Calculated properties

Q: What does r²SCAN+rVV10 give for BiNaP$_2$Se$_6$ [P2$_1$]?
A: The conventional cell volume (Z = 2) is 505.8 Å³.

Task: estimate the r²SCAN result for HgMgTe$_6$Zn$_4$ [P3m1].
Answer: unit cell volume (12 atoms) 366.2 Å³

Task: estimate the GGA-PBEsol result for Nb2AuC [P63/mmc].
Answer: cell volume 117.0 Å³ and number of formula units Z 2

Task: estimate the PET-MAD-S 1.6 (machine-learned potential) result for BIn$_2$N$_4$Sc [P3m1].
Answer: conventional cell volume (Z = 1) 104.6 Å³

Q: What does CHGNet 0.3.0 (machine-learned potential) give for AlTaO4 [I41md]?
A: The unit cell volume (Z = 4) is 254.4 Å³ and the volume per atom is 10.60 Å³.

Task: estimate the GGA-PBEsol result for Ca$_5$Li$_3$Pt$_3$Sr [Cm].
Answer: cell volume V 661.3 Å³ and number of atoms in the cell 24

Task: estimate the PET-OMAD-S (machine-learned potential) result for iridium oxide (IrO$_2$) [Pa$\bar{3}$].
Answer: unit-cell volume (Z = 4) 114.5 Å³ and volume per atom 9.540 Å³

Task: estimate the r²SCAN+rVV10 result for Pt$_2$Te [Cmcm].
Answer: conventional cell volume 248.4 Å³ and number of atoms in the cell 12

Q: What does MS-B86bl give for Ba$_2$CaO$_8$Ta$_2$ [R$\bar{3}$m]?
A: The unit-cell volume (hexagonal axes) is 675.4 Å³, the number of atoms in the cell is 39 and the volume per atom is 17.32 Å³.

Task: estimate the PET-MAD-S 1.6 (machine-learned potential) result for Au2CuSnTe4 [I-42m].
Answer: cell volume (16 atoms) 485.8 Å³

Task: estimate the r²SCAN result for CdK$_2$Sb$_2$Sr [Pmc2$_1$].
Answer: cell volume (Z = 2) 406.3 Å³ and volume per atom 33.86 Å³

Q: What does r²SCAN give for RuSi$_2$ [Cmce]?
A: The volume of the conventional unit cell (48 atoms) is 668.6 Å³.